Calculated properties

formula & space group & method & result \\
\hline
Cu16MnFe7Sn8Se32 & I-42m & r2SCAN & cell volume V 2954 Å³; number of formula units Z 2 \\
Sc$_2$GaB$_3$N$_6$ & Cm, no. 8 & PBEsol & volume of the conventional unit cell 241.5 Å³; number of formula units Z 2; volume per atom 10.06 Å³ \\
Ag2AlInSTe3 & P1 & PBEsol & cell volume (8 atoms) 230.7 Å³ \\
CuSn$_4$ & Ccce, no. 68 & PBEsol & cell volume V 466.8 Å³; number of formula units Z 4 \\